Computed values

crystal  symmetry  method  remark  magnetic moment [μB per formula unit]
Na₂Zn₉Al₈  P6₃/mmc, #194  r²SCAN  -  0.00
V₃C  I-4, #82  r²SCAN  -  0.00
OsN2Br2  Fmm2  rev-vdW-DF2  -  0.00
rock-salt nickel oxide  -  revTPSS  in its own antiferromagnetic order  0.00
Zn₄NiMnGa₂  P4/mmm, #123  r²SCAN  not the ground state  4.08
PdAuIn₂  Fm-3m, #225  r2SCAN+rVV10  -  0.00
Sc₃P₂S  Immm, #71  r²SCAN  -  0.00
Ni3Cu6Ag2Au2Al6  I4/mmm  r²SCAN  -  0.00